Calculations on Ba2FePtO6 (space group R-3m) with r2SCAN+U yield a Ba 5d partial density of states at the Fermi level per eV per Ba atom of 0.048, a Fe 3d partial density of states at the Fermi level per eV per Fe atom of 0.067, a Pt 5d partial density of states at the Fermi level per eV per Pt atom of 1.08 and an O 2p partial density of states at the Fermi level per eV per O atom of 0.32.

Calculations on Co4Ba2Ge3As (space group Amm2) with r2SCAN meta-GGA yield an occupation n_4p per Ge atom of 3.4, an occupied Ge 4p band centre relative to EF of -2.90 eV, an occupation n_4s per As atom of 1.7, an occupied As 4s band centre relative to EF of -11.67 eV, an occupation n_4p per As atom of 4.1 and an occupied As 4p band centre relative to EF of -3.86 eV.

Calculations on InRhY(11-21) surface (space group P-62m) (outermost layer 2 Rh, subsurface 2 Y) with r2SCAN meta-GGA yield a vacuum work function of 3.6 eV.

Calculations on τ-boride Ni21Zr2B6 with r2SCAN meta-GGA yield a vibrational Helmholtz energy A_vib at 50 K of 50 meV/atom, a vibrational Helmholtz energy A_vib at 100 K of 48 meV/atom, a vibrational Helmholtz energy A_vib at 200 K of 37 meV/atom, a vibrational Helmholtz energy A_vib at 298 K of 17 meV/atom, a vibrational Helmholtz energy A_vib at 600 K of -84 meV/atom and a vibrational Helmholtz energy A_vib at 1000 K of -276 meV/atom.